With r2SCAN meta-GGA, we obtain for beta-AlLi (under 5 GPa pressure) an electron-phonon coupling constant λ of 0.193 and an electron MFP at 300 K of 17.63 nm.